DFT results

| Compound | Space group | Theory | Result |
|---|---|---|---|
| alpha-ClCs | - | PET-OMat-S (machine-learned potential) | unit cell volume (2 atoms) 74.54 Å³ |
| monoclinic GeH3K | P2_1/m | LAK | unit cell volume 168.2 Å³; number of formula units Z 2 |
| tetragonal OZn | I4cm | DFT-r2SCAN | unit cell volume 211.8 Å³; number of formula units Z 8; volume per atom 13.24 Å³ |
| cubic Cs2I6Sn | Fm-3m | DFT-r2SCAN | unit cell volume (36 atoms) 1660 Å³ |